Calculated properties

- NiMn2Fe [P4/mmm]: r2SCAN unit-cell volume (Z = 1) 40.93 Å³, volume per atom 10.23 Å³
- Sn2LiK4N3 [P212121]: r2SCAN unit-cell volume 2206 Å³, number of atoms in the cell 80
- CoCuAgF6 [Pc]: r2SCAN+U unit-cell volume 231.7 Å³, number of atoms in the cell 18
- WTaN2 [Pc]: MACE-MPA-0 (machine-learned potential) unit-cell volume (Z = 2) 84.12 Å³
- SrPrScO4 [P212121]: HSE06 unit-cell volume 413.0 Å³, number of formula units Z 4
- Fe3CrNb2 [P63/mmc]: MACE-MPA-0 (machine-learned potential) unit-cell volume 160.6 Å³, number of atoms in the cell 12, volume per atom 13.38 Å³
- Mg7HgS6Se2 [P3m1]: HSE06 unit-cell volume 382.9 Å³, number of formula units Z 1, volume per atom 23.93 Å³
- CuNaO [P4/mmm]: r2SCAN+rVV10 unit-cell volume 40.98 Å³, number of atoms in the cell 3
- CdSb2Br2 [P-3m1]: rev-vdW-DF2 unit-cell volume 161.2 Å³, number of atoms in the cell 5
- VTlCs2Se4 [I-42m]: PET-OMAD-S+D3(BJ) (machine-learned potential) unit-cell volume 505.7 Å³, number of formula units Z 2
- RuSiO5 [P1]: r2SCAN+rVV10 unit-cell volume 655.2 Å³, number of formula units Z 8
- HfTi3 [Amm2]: OFR2 unit-cell volume 146.0 Å³, number of atoms in the cell 8
- Al2In2NP3 [Amm2]: GFN1-xTB (tight binding) unit-cell volume (Z = 2) 342.3 Å³, volume per atom 21.39 Å³
- Cs3RbOCl2 [Immm]: HSE06 unit-cell volume (Z = 2) 555.6 Å³, volume per atom 39.69 Å³
- D022 tantalum trialuminide: PET-MAD-S 1.6 (machine-learned potential) unit-cell volume (Z = 2) 124.9 Å³
- SnBa4P [P4/mmm]: LDA unit-cell volume (6 atoms) 238.8 Å³
- YSc2N3 [P-3m1]: r2SCAN+rVV10 unit-cell volume 74.24 Å³, number of formula units Z 1
- FeBaBP2O9 [P-1]: r2SCAN+U unit-cell volume (Z = 2) 343.3 Å³
- AlIn2NSb2 [I-4m2]: PBEsol unit-cell volume 304.9 Å³, number of atoms in the cell 12
- In2CTe [I-42d]: r2SCAN unit-cell volume (16 atoms) 390.2 Å³, volume per atom 24.39 Å³
- SnCd2GeP4 [I-4]: PET-MAD-S 1.6 (machine-learned potential) unit-cell volume (16 atoms) 383.7 Å³
- NbAgSe2 [P63/mmc]: r2SCAN unit-cell volume (Z = 2) 159.9 Å³, volume per atom 19.99 Å³
- CuAuLa2Ge2 [P-6m2]: PET-OMat-S (machine-learned potential) unit-cell volume 139.2 Å³, number of formula units Z 1
- ThBaSe3 [Pnma]: r2SCAN unit-cell volume (20 atoms) 619.0 Å³